Simulation summary

ordered Hf<sub>1.5</sub>Zr<sub>1.5</sub>Os [P4/mmm]
functional: r2SCAN
epitaxial strain on diamond(001) (best symmetry-preserving lattice match): 9.8 %
minimal coincident interface area with diamond(001) within 2% mismatch: 51 Å²
ε<sub>misfit</sub> for the best simple lattice match to diamond(001) without symmetry breaking: 9.8 %
misfit strain for the best simple match to diamond(001): 9.8 %